Formula & Space group & Functional & Result \\
\hline
Mg$_2$MoO$_6$W & #14 & r2SCAN+U & m*$_h$,b 3.3 m₀; m$_h$* (11° from a) 4.1 m₀; m* of holes at 11° from the normal to (001) 14 m₀ \\
MgSc2Br6 & C2/m & HSE06 & calculated smallest direct gap 0.81 eV \\